First-principles data

* Ra2CoO3 (Immm, no. 71): r2SCAN+rVV10 volume of the unit cell 222.5 Å³, number of formula units Z 2